- melt-quenched amorphous Sn0.42In0.37Zn0.21Ox: r²SCAN+rVV10 (remark: a learned potential made the glass) site-averaged In Born charge 3.32 e, site-averaged O Born charge -2.10 e, site-averaged Sn Born charge 4.01 e, site-averaged Zn Born charge 2.19 e
- amorphous In20Ge14Se50S16: r²SCAN+rVV10 (remark: a learned potential made the glass) site-averaged Ge Born charge 2.58 e, site-averaged In Born charge 3.04 e, site-averaged S Born charge -1.70 e, site-averaged Se Born charge -1.38 e
- melt-quenched amorphous Si0.5Al0.4Ge0.1O1.8: r²SCAN+rVV10 (remark: a learned potential made the glass) site-averaged Al Born charge 2.73 e, site-averaged Ge Born charge 3.15 e, site-averaged O Born charge -1.68 e, site-averaged Si Born charge 3.23 e
- melt-quenched amorphous boron-carbon-hydrogen (25 at.% B, 48 at.% C and 27 at.% H, ρ = 2.213 g/cm³): r²SCAN+rVV10 (remark: a learned potential made the glass; the glass is under strong stress) site-averaged B Born charge 1.13 e, site-averaged C Born charge -0.58 e, site-averaged H Born charge -0.02 e
- melt-quenched amorphous Ga0.71Mg0.29O1.35: r²SCAN+rVV10 (remark: a learned potential made the glass) site-averaged Ga Born charge 2.83 e, site-averaged Mg Born charge 2.06 e, site-averaged O Born charge -1.92 e
- melt-quenched amorphous aluminum yttrium silicon oxynitride (Y/(Al+Y+Si) = 0.26, Si/(Al+Y+Si) = 0.14, N/(N+O) = 0.32): r²SCAN+rVV10 (remark: a learned potential made the glass) site-averaged Al Born charge 2.67 e, site-averaged N Born charge -2.38 e, site-averaged O Born charge -2.10 e, site-averaged Si Born charge 3.01 e, site-averaged Y Born charge 3.66 e
- amorphous Sn38Zn36Ga26 oxide: r²SCAN+rVV10 (remark: a learned potential made the glass) site-averaged Ga Born charge 2.98 e, site-averaged O Born charge -2.05 e, site-averaged Sn Born charge 4.00 e, site-averaged Zn Born charge 2.21 e
- amorphous Nb61Si39 oxide: r²SCAN+rVV10 (remark: a learned potential made the glass; the cells have voids) site-averaged Nb Born charge 5.54 e, site-averaged O Born charge -2.12 e, site-averaged Si Born charge 3.82 e
- melt-quenched amorphous Hf0.66Si0.34O2: r²SCAN+rVV10 (remark: a learned potential made the glass) site-averaged Hf Born charge 4.74 e, site-averaged O Born charge -2.16 e, site-averaged Si Born charge 3.53 e
- amorphous Ge46In6Se48: r²SCAN+rVV10 (remark: a learned potential made the glass) site-averaged Ge Born charge 1.78 e, site-averaged In Born charge 3.08 e, site-averaged Se Born charge -2.09 e
- melt-quenched amorphous Al0.55Ge0.4Si0.05O1.72: r²SCAN+rVV10 (remark: a learned potential made the glass) site-averaged Al Born charge 2.87 e, site-averaged Ge Born charge 3.37 e, site-averaged O Born charge -1.80 e, site-averaged Si Born charge 3.25 e